Simulation summary

Within rigid-ion Morse (force field), ZnSiO₃ (zinc metasilicate) [R3c, #161] is found to have a C44 of 50.44 GPa, a maximum zone-centre phonon frequency ω_max of the modelled cell of 935.5 cm-1, a ν_H of 0.326, a v_L (polycrystal) of 7.384 km/s, a polycrystalline shear wave velocity of 3.754 km/s and a Debye temperature from elastic wave velocities of 605.5 K.
Within r2SCAN meta-GGA, yttrium palladium boride (YPd₃B) [Pm3̄m, #221] is found to have a theoretical density of 8.81 g/cc, an energy relative to competing phases of 150 meV/atom, a cohesive energy (E_coh) of 5.15 eV/atom and a DOS at the Fermi level of 0.47 per eV per atom.
Within DFT (PBEsol), Co₂P (dicobalt phosphide) [Fm3̄m, #225] is found to have an intrinsic (phonon-limited) resistivity along the easy transport direction at 300 K of 4.76 μΩ·cm, a ratio of the largest to the smallest principal resistivity of 1.00, a phonon contribution to the electrical resistivity at 77 K (Ziman formula) of 0.44 μΩ·cm, a phonon-limited (1/ρ)(dρ/dT) at T = 300 K of 0.40 % per K, a Drude relaxation time at 300 K of 30.6 fs and a Drude plasma frequency ω_p from PBEsol of 5.80 eV.
Within HSE06 hybrid DFT, Zn2Fe3MoO8 [Cm] is found to have a net magnetic moment μ of 0.00 Bohr magnetons per atom.
In₂SbTe [R3̄m, #166] was studied in r2SCAN meta-GGA, where its theoretical density equals 6.85 g/cc, its energy relative to competing phases equals 115 meV/atom, its cohesive energy (E_coh) equals 2.65 eV/atom and its DOS at the Fermi level equals 0.24 per eV per atom.
Within vdW-DF, vacancy-ordered double perovskite Rb2SnBr6 [Fm-3m] is found to have a calculated minimum vertical band gap of 0.799 eV.
Ca₃PCl₃ [Pm3̄m, #221] (+1.5% biaxial strain in the (001) plane) was studied in DFT (PBEsol), where its calculated bandgap energy equals 1.69 eV.
PtPI [F4̄3m, #216] was studied in r2SCAN+rVV10, where its electron band mass equals 0.30 m₀.
Within r2SCAN meta-GGA, AgCd intermetallic [P6̄2m, #189] is found to have a theoretical density of 9.70 g/cc, an energy relative to competing phases of 24 meV/atom, a cohesive energy (E_coh) of 2.01 eV/atom and a DOS at the Fermi level of 0.22 per eV per atom.
Ag₂BC₂ [I4/mmm, #139] was studied in r2SCAN meta-GGA, where its D(E) averaged from about 0.2 eV below to about 0.2 eV above E_F equals 0.334 states/eV per atom, its Drude plasma energy ħω_p averaged over directions equals 4.812 eV, its basal-plane Drude plasma energy ħω_p equals 5.847 eV, its c-axis unscreened plasma energy equals 1.043 eV, its (ρλ)_avg over directions equals 12.69 10⁻¹⁶ Ω m² and its ρλ figure of merit for basal-plane transport equals 8.581 10⁻¹⁶ Ω m².
VWO4 [C2/m] was studied in r2SCAN+U, where its volume equals 10.7 Å^3/atom.
rock-salt lanthanum antimonide was studied in DFT (PBEsol) (remark: doubtful), where its electron-phonon coupling parameter equals 0.080 and its electron mean free path at 300 K equals 27.43 nm.